{"formula": "α-quartz silicon dioxide", "case": "Ag diffusing interstitially, 1+ charge state", "xc": "r²SCAN", "remark": "this method missed its lab check", "migration energy along the [0 0 1] direction [eV]": 0.07}
{"formula": "Y3Al5O12", "sg": "Ia-3d", "case": "Ge migration by the interstitial mechanism, garnet, charge +4", "xc": "r²SCAN", "remark": "r2SCAN's barrier changed by -0.59 eV from the smaller supercell to the larger, so it may not be converged in the cell's size; In r2SCAN a form with the displaced host atom further from the guest, or the host further rearranged, lies up to 0.6 eV below the lowest compact form", "migration barrier in all three dimensions [eV]": 1.41}
{"formula": "Y2O3", "case": "Cl migration by the vacancy mechanism, bixbyite, on O's site, paired with a vacancy of O, charge +3", "xc": "RPA+ on HSE06's orbitals", "remark": "this method missed its lab check", "migration energy for three-dimensional diffusion [eV]": 1.88}
{"formula": "β-gallium(III) oxide", "case": "Ga-vacancy-assisted migration of Ga-site In, 3- charge state", "xc": "RPA+ on r²SCAN's orbitals", "remark": "The r2SCAN search in the smaller supercell gave a path whose top lies 0.4 eV above this path's highest saddle in that same cell; this method missed its lab check", "migration energy along the [0 1 0] direction [eV]": 1.85}
{"formula": "polar orthorhombic hafnia", "case": "O-vacancy-assisted migration of O-site F, 1+ charge state", "xc": "RPA+ on HSE06's orbitals", "remark": "At the highest saddle the closed shell isn't the lowest electronic state; If the spin changes on the way, to 2 unpaired electrons, the barrier in r2SCAN could be as low as 2.42 eV; If the spin changes on the way, to 2 unpaired electrons, the barrier in HSE06 could be as low as 2.57 eV; In r2SCAN, in the smaller cell, this record's own spin lies at only 1.73 eV at the highest saddle of the path with 2 unpaired electrons; this method missed its lab check", "migration energy along the [0 0 1] direction [eV]": 2.75}
{"formula": "ZrO2", "case": "V migration by the interstitial mechanism, monoclinic, charge +2, unpaired electrons: 3", "xc": "RPA+ on HSE06's orbitals", "remark": "this method missed its lab check", "migration energy along the [1 0 1] direction [eV]": 2.51}
{"formula": "θ-aluminum oxide", "case": "O-vacancy-assisted migration of O-site N, 1- charge state", "xc": "RPA+ on HSE06's orbitals", "remark": "At the highest saddle the closed shell isn't the lowest electronic state; The program warned of gap_may_close; this method missed its lab check", "migration energy along the [0 1 0] direction [eV]": 4.85}
{"formula": "WSe2", "sg": "P63/mmc", "case": "S migration by the interstitial mechanism, bulk 2H, charge 0", "xc": "r²SCAN", "(0 0 1) in-plane migration barrier [eV]": 0.76, "upper-bound migration barrier for 3D percolation [eV]": 2.99}